Task: estimate the HSE result for N on O's site next to Sc on Zr's site in monoclinic ZrO2 (space group P21/c) (remark: N_O–Sc_Zr(+4) may not be converged).
Answer: Eb for (N_O-Sc_Zr)•••• formed from N_O••••• + Sc_Zr′ (positive = bound) 1.46 eV

Task: estimate the PBE0 result for B on Al's site next to a vacancy of N in wurtzite AlN (space group P63mc) (remark: B_Al–v_N can rearrange into a lower defect).
Answer: Eb for (B_Al-v_N)••• formed from B_Al× + v_N••• (positive = bound) 2.12 eV, Eb for (B_Al-v_N)•• formed from B_Al× + v_N•• (positive = bound) 1.58 eV, Eb for (B_Al-v_N)• formed from B_Al× + v_N• (positive = bound) 1.10 eV, Eb for (B_Al-v_N)× formed from B_Al× + v_N× (positive = bound) 0.69 eV and Eb for (B_Al-v_N)′ formed from B_Al× + v_N′ (positive = bound) 0.73 eV

Q: What does HSE give for In on Ga's site next to Si on Ga's site in beta-Ga2O3 (space group C2/m)?
A: The Eb for Fermi level at the host's own trapped hole's level (positive = bound) is 0.08 eV, the Eb for Fermi energy at mid-gap (positive = bound) is 0.08 eV, the Eb for Fermi energy at the conduction band edge (positive = bound) is 0.08 eV and the Eb for neutral pair from neutral constituents (positive = bound) is 0.08 eV.

Q: What does r²SCAN give for the N_O-C_O associate in monoclinic HfO₂ (space group #14) (remark: a level of C_O–N_O may be missing)?
A: The Eb for (C_O-N_O)••• formed from C_O•••• + N_O′ (positive = bound) is 3.24 eV, the Eb for (C_O-N_O)•• formed from C_O••• + N_O′ (positive = bound) is 2.88 eV, the Eb for (C_O-N_O)• formed from C_O•• + N_O′ (positive = bound) is 2.52 eV and the Eb for (C_O-N_O)′′′ formed from C_O′′ + N_O′ (positive = bound) is -0.52 eV.

Q: What does HSE give for the Hᵢ-F_S associate in 2H-MoS₂ (space group #194)?
A: The Eb for (F_S-Hᵢ)•• formed from F_S• + Hᵢ• (positive = bound) is -0.11 eV, the Eb for (F_S-Hᵢ)× formed from F_S× + Hᵢ× (positive = bound) is 1.13 eV and the Eb for (F_S-Hᵢ)′ formed from F_S× + Hᵢ′ (positive = bound) is 1.23 eV.

Task: estimate the r²SCAN result for the Zr_La-Si_La associate in hexagonal La₂O₃.
Answer: Eb for (Si_La-Zr_La)•• formed from Si_La• + Zr_La• (positive = bound) 0.23 eV

Q: What does HSE give for the C_O-C_O associate in sapphire (Al₂O₃) (remark: a level of C_O–C_O may be missing)?
A: The Eb for Fermi energy at mid-gap (positive = bound) is 3.15 eV and the Eb for neutral pair from neutral constituents (positive = bound) is 3.69 eV.

Task: estimate the HSE result for the Hᵢ-W_Hf associate in ordered Hf₀.₅Zr₀.₅O₂ (space group #7) (ordered alloy phase).
Answer: Eb for Fermi level at the host's own trapped hole's level (positive = bound) -0.23 eV, Eb for Fermi energy at mid-gap (positive = bound) -0.23 eV and Eb for neutral pair from neutral constituents (positive = bound) 1.60 eV

Task: estimate the r²SCAN result for the B_N-Al_B associate in h-BN.
Answer: Eb for (Al_B-B_N)× formed from Al_B× + B_N× (positive = bound) 0.87 eV, Eb for (Al_B-B_N)′ formed from Al_B× + B_N′ (positive = bound) 0.65 eV and Eb for (Al_B-B_N)′′ formed from Al_B× + B_N′′ (positive = bound) 0.54 eV

Q: What does HSE give for the W_In-Hf_In associate in InGaZnO₄ (space group #10) (ordered alloy phase) (remark: Hf_In–W_In(+4) may not be converged; W_In(+3) may not be converged)?
A: The Eb for Fermi energy at the valence band edge (positive = bound) is -0.53 eV and the Eb for Fermi energy at mid-gap (positive = bound) is -0.53 eV.

Task: estimate the HSE result for Ge on Si's site next to interstitial Cl in diamond cubic Si (space group Fd-3m).
Answer: Eb for (Ge_Si-Clᵢ)• formed from Ge_Si× + Clᵢ• (positive = bound) -0.02 eV and Eb for (Ge_Si-Clᵢ)× formed from Ge_Si× + Clᵢ× (positive = bound) -0.03 eV

Q: What does r²SCAN give for the Hᵢ-Hf_Ge associate in quartz-type GeO₂?
A: The Eb for (Hf_Ge-Hᵢ)• formed from Hf_Ge× + Hᵢ• (positive = bound) is 0.25 eV.

Task: estimate the HSE result for the v_In-Zn_In associate in bixbyite In₂O₃ (space group #206) (remark: the host may rearrange around Zn_In–v_In(+2); the host may rearrange around Zn_In(+1); the host may rearrange around v_In(+1)).
Answer: Eb for (Zn_In-v_In)•• formed from Zn_In• + v_In• (positive = bound) 1.12 eV

Task: estimate the HSE result for the O_N-C_N associate in beta-Si₃N₄.
Answer: Eb for (C_N-O_N)•• formed from C_N• + O_N• (positive = bound) -0.51 eV, Eb for (C_N-O_N)• formed from C_N× + O_N• (positive = bound) -0.04 eV and Eb for (C_N-O_N)× formed from C_N′ + O_N• (positive = bound) 0.81 eV

Task: estimate the HSE result for F on O's site next to a vacancy of Si in Si2N2O (space group Cmc21) (remark: the host may rearrange around F_O–v_Si(0); v_Si can rearrange into a lower defect).
Answer: Eb for (F_O-v_Si)× formed from F_O• + v_Si′ (positive = bound) 3.87 eV

Q: What does HSE give for B on Ge's site next to B on Si's site in zinc-blende SiGe (space group F-43m) (an ordered alloy) (remark: B_Si(-1) can rearrange into a lower defect)?
A: The Eb for (B_Ge-B_Si)′′ formed from B_Ge′ + B_Si′ (positive = bound) is -0.92 eV.